{"formula": "ZnLa2SrO5", "sg": "I4/mcm, #140", "xc": "r²SCAN", "volume of the conventional unit cell (36 atoms) [Å³]": 533.5}